Calculated properties

r2SCAN predicts that Mo4VW4 (#69) (remark: 48% if the elements aren't told apart) has an area fraction of the dominant facet family in the Wulff shape of 30 %.